First-principles data

With DFT-LDA, we obtain for Y3Cu5 (Cmcm, No. 63) (elements: metals) an energy cost of the most favourable interchange of two atoms of different species of 1.51 eV.
Calculations on wurtz-stannite Cu2CdSiSe4 with r2SCAN meta-GGA yield an energy cost of the most favourable interchange of two atoms of different species of 0.34 eV.
Calculations on KBiO2 (C2/c) with r2SCAN meta-GGA yield an energy cost of the most favourable interchange of two atoms of different species of 1.20 eV.